Formula & Space group & Case & Theory & Remark & Result & observed \\
\hline
Mo$_{3}$PtCuN & #198 & - & DFT-r2SCAN & - & colour CIELAB (L*) 84; colour CIELAB (a*) 0.00; colour CIELAB (b*) 3; colour CIELAB (C*) 3 & - \\
wolframite-type MnMoO4 & P2/c & - & DFT-HSE06 & - & largest atomic moment 4.15 μB; magnetisation 0.00 T; lead of parallel spins over the best other order -13 meV per magnetic atom & - \\
ScNi3CuB & P6/mmm, hexagonal & - & DFT-r2SCAN & - & absorption of a small sphere in water (400 to 700 nm) 19 μm²/μm³; absorption of a small sphere in water (700 to 1350 nm) 4.1 μm²/μm³ & - \\
tetragonal CuAl$_{2}$(110)/α2-Ti$_{3}$Al(0001) & - & - & r2SCAN+rVV10 & - & work of separation 3.62 J/m²; shortest distance across 2.60 Å; contact potential 0.185 eV & - \\
Cd(NO$_{3}$)(OH)·H$_{2}$O & #61 & - & r2SCAN+rVV10 shifted to the HSE06 gap & - & onset of direct absorption at 1 per μm 5.46 eV; calculated onset above band gap 0.26 eV; onset of direct absorption at 10 per μm 6.37 eV; direct absorption at 589 nm 0.00 per μm; efficiency of an ideal solar cell 0.5 μm thick by direct absorption 0.0 % & - \\
Rb$_{2}$NaGaI$_{4}$ & #10 & - & r2SCAN+rVV10 & - & electron mass (along b) 0.33 m_e; electron mass (at 8° from the normal to the bc plane) 0.61 m_e; electron mass (at 8° from c) 2.4 m_e & - \\
SnTa(PO$_{4}$)$_{3}$ & #161 & - & DFT-HSE06 & - & electronic permittivity 2.74; refractive index 1.65; birefringence 0.020; reflectance below the gap 0.061; electronic polarisability 21.3 Å³ per formula unit & - \\
LaIrGe$_{2}$ & #63 & - & DFT-PBEsol & - & density of states within about 0.2 eV of the Fermi level 0.526 states/eV per atom; shear modulus (Hill average) 44.59 GPa; Young's modulus (Hill average) 118.6 GPa; Poisson's ratio (Hill average) 0.330; longitudinal speed of sound in a polycrystal 4.258 km/s; transverse speed of sound in a polycrystal 2.143 km/s & - \\
rock-salt LiF(100)/scheelite-type SrZnF$_{4}$(001) & - & - & r2SCAN+rVV10 & - & work of separation 0.555 J/m²; shortest distance across 1.96 Å; interface dipole -0.149 eV & - \\
Ba2FeReO6 & I4/mmm & - & r2SCAN+U & - & states at the Fermi level per eV per atom of its element (Ba 5d) 0.061; states at the Fermi level per eV per atom of its element (Fe 3d) 0.065; states at the Fermi level per eV per atom of its element (Re 5d) 1.48; states at the Fermi level per eV per atom of its element (O 2p) 0.17 & - \\
SnPO$_{3}$F & #14 & - & r2SCAN+rVV10 & - & electrons per atom (filled shells, Sn 5s) 1.7; band centre from the valence band top (filled shells, Sn 5s) -3.30 eV; electrons per atom (filled shells, Sn 5p) 1.0; band centre from the valence band top (filled shells, Sn 5p) -3.56 eV; electrons per atom (filled shells, P 3p) 1.0; band centre from the valence band top (filled shells, P 3p) -6.35 eV & - \\
Ba2SrZnS4 & Cmmm & - & DFT-PBEsol & - & lowest optical phonon at the zone centre (negative if imaginary) -120.4 cm⁻¹ & - \\
beta′-MoO$_{3}$ & #14 & Se substitutional on Mo ($\mathrm{Se_{Mo}}$) (site 2 of 2), site fraction 1/8 & DFT-HSE06 & doubtful: the cell isn't fully relaxed & substitution energy 7.3 eV & - \\
PbNb$_{6}$O$_{16}$ & #38 & - & DFT-r2SCAN & - & mean electron effective mass 0.62 m_e & - \\
amorphous Lu0.8Si0.2O1.6 on GaN & - & - & r2SCAN with hybrid band edges & a learned potential made the glass; this method failed a lab check: barrier for electrons & electron barrier 1.908 eV & - \\
Pb$_{6}$B$_{10}$O$_{21}$ & #2 & F substitutional on O ($\mathrm{F_{O}}$), 2i site at (0.45, 0.78, 0.47), under the growth conditions most favorable for the defect & r2SCAN with HSE06 band edges & - & formation energy with Fermi level at valence band top (charge +1) -1.42 eV; formation energy with Fermi level at valence band top (charge 0) 1.71 eV; formation energy with Fermi level at valence band top (charge -1) 5.88 eV & - \\
Ag8Al7IrO16 & P-3m1 & - & DFT-r2SCAN & - & shear modulus 58 GPa; Young's modulus 155 GPa & - \\
MgHg$_{2}$ZnTe$_{4}$ & #25 & - & HSE12 & - & bulk modulus 42 GPa & - \\
La3YO6 & R-3 & - & DFT-HSE06 & - & electronic permittivity 3.70; refractive index 1.92; birefringence 0.025; reflectance below the gap 0.100; electronic polarisability 19.8 Å³ per formula unit & - \\
LiO & #12 & - & DFT-r2SCAN & - & net magnetic moment 0.5 μB/atom & - \\
C$_{14}$H$_{4}$F$_{6}$N$_{4}$ & #2 & - & r2SCAN+D3(BJ) & - & formation energy -0.5 eV/atom & - \\
Ca$_{3}$Mn$_{3}$N$_{5}$ & #2 & - & DFT-r2SCAN & - & elastic constant (C11) 165 GPa; elastic constant (C12) 86.5 GPa; elastic constant (C13) 54.3 GPa; elastic constant (C22) 174 GPa; elastic constant (C23) 72.4 GPa; elastic constant (C33) 174 GPa & - \\
YMg2Ag2 & I4/mmm & - & DFT-r2SCAN & - & interband ε2 (0.5 eV) 56; interband ε2 (0.75 eV) 28; interband ε2 (1 eV) 24; interband ε2 (1.25 eV) 13; interband ε2 (1.5 eV) 8.0; interband ε2 (2 eV) 11 & - \\
Cs$_{2}$HgBrCl$_{3}$ & #71 & - & r2SCAN+rVV10 & - & nearest neighbours (Hg–Cl) 2.64 Å; nearest neighbours (Hg–Br) 2.74 Å; nearest neighbours (Cs–Cl) 3.41 Å & - \\
monoclinic ZrO$_{2}$ & #14 & C–Hf defect pair ($\mathrm{C_{O}}$–$\mathrm{Hf_{Zr}}$) & DFT-r2SCAN & - & lowest energy found relative to the nearest pair (charge -2, 3.88 Å apart) -0.05 eV; lowest energy found relative to the nearest pair (charge -2, 4.05 Å apart) -0.04 eV; lowest energy found relative to the nearest pair (charge -2, 4.27 Å apart) -0.06 eV; lowest energy found relative to the nearest pair (charge -2, 4.4 Å apart) -0.06 eV; lowest energy found relative to the nearest pair (charge -2, 4.47 Å apart) -0.05 eV; lowest energy found relative to the nearest pair (charge -2, 4.52 Å apart) -0.04 eV & - \\
LiVH$_{4}$P$_{4}$O$_{14}$ & #2 & - & r2SCAN+U+rVV10 & - & net magnetic moment 0.0 μB/atom & - \\
K$_{2}$Na$_{2}$SeTe & #99 & - & DFT (LDA) & - & volume 29 Å³/atom & - \\
PaHTeBr & R3m & - & r2SCAN+rVV10 & - & unscreened plasma energy of free electrons 0.64 eV; least unscreened plasma energy over polarisations 0.31 eV; lowest plasmon 11.15 eV; sunlight absorbed by an opaque piece 74 %; daylight through a 10 nm film 55 %; width of hyperbolic range 0.00 eV & - \\
Hg(ClO$_{4}$)$_{2}$·6H$_{2}$O & #164 & - & r2SCAN+rVV10 shifted to the HSE06 gap & - & refractive index at long wavelengths 1.57; electronic permittivity 2.47; refractive index at 589 nm 1.58; birefringence at long wavelengths 0.025; birefringence at 589 nm 0.023; Abbe number 68 & Hg(ClO4)2(H2O)6 (phase not stated): refractive index 1.509 (at 589 nm, along c) \\
Fe$_{2}$Ni$_{3}$Rh$_{4}$ & #12 & - & DFT-r2SCAN & - & mean Bader charge (Fe) 0.56 e; mean Bader charge (Ni) 0.08 e; mean Bader charge (Rh) -0.34 e & - \\
NaNCO & Cmcm & - & rVV10 & - & bulk modulus 32 GPa & - \\
CuAg2Au & I4/mmm & - & DFT-r2SCAN & - & reflectance (450 nm) 55 %; reflectance (550 nm) 74 %; reflectance (633 nm) 90 %; reflectance (650 nm) 92 % & - \\